First-principles data

AlLuO$_3$ in #185 was studied in an optimally tuned hybrid (PBE-based, with a spin-orbit correction), where its calculated difference between the minimum direct gap and the fundamental gap with the optimally tuned hybrid functional equals 0.00 eV. Interstitial S in Zn4BeS5 in I-4m2 (in the growth that favours it most) was studied in r²SCAN with HSE06 band edges, where its ΔH$_f$ (E$_F$ = E$_{VBM}$ + E$_g$/2) equals 2.64 eV.